chromous bromide in P-1, triclinic was studied in LDA, where its net moment equals 0.00 μB/formula unit.
MgNbCo4Ga2 in P4/mmm, tetragonal was studied in LAK (remark: another spin order may be lower), where its net moment equals 1.90 μB/formula unit.
K3FeTe2O9 in P63/mmc, hexagonal was studied in r²SCAN, where its net moment equals 0.00 μB/formula unit.
Co2O(AsO4) in C2/c, monoclinic was studied in r²SCAN, where its net moment equals 0.00 μB/formula unit.
Within r²SCAN, Hf2BN in Cmcm is found to have a net moment of 0.00 μB/formula unit.
Within PBEsol, Mn2InGa in P4/mmm, tetragonal (remark: another spin order may be lower) is found to have a net moment of 5.26 μB/formula unit.
Within r²SCAN, Pr3Ni2Sn7 in Cmmm (remark: 4f moments left out) is found to have a net moment of 0.00 μB/formula unit.
α-TiNBr in Pmmn was studied in r²SCAN, where its net moment equals 0.00 μB/formula unit.